Calculated properties

compound, space group, method, result
In2Al4N3As3, "P3m1, trigonal", PET-OMat-S (machine-learned potential), cell volume V 218.4 Å³; number of formula units Z 1; volume per atom 18.20 Å³
Ca2AuZn3, R-3m, vdW-DF-C09, "unit cell volume (hexagonal axes, 18 atoms) 349.2 Å³"
AgGa3As2Te2, "P-4m2, tetragonal", r²SCAN, volume of the unit cell (Z = 1) 212.2 Å³
La9Ga4, I4/m, r²SCAN, cell volume V 801.5 Å³; number of atoms in the cell 26; volume per atom 30.83 Å³
ThSiTe, "I4/mmm, tetragonal", PBEsol, unit cell volume 308.1 Å³; number of atoms in the cell 12
silver metaantimonate, "C2/m, monoclinic", r²SCAN, unit-cell volume 285.8 Å³; number of atoms in the cell 20; volume per atom 14.29 Å³
TaTi2C, "P63/mmc, hexagonal", r²SCAN, volume of the conventional unit cell 114.3 Å³; number of formula units Z 2
MgPd2Pb2, "P-3m1, trigonal", r²SCAN, volume of the unit cell 107.8 Å³; number of formula units Z 1